Simulation summary

[DFT-HSE06] Cs₂CaSn₂S₄ (space group C2/m, #12): theoretical band gap E_g = 1.55 eV
[HSE06@PBE] BaPbHf₂O₆ (space group Pmm2, #25): theoretical band gap E_g = 4.97 eV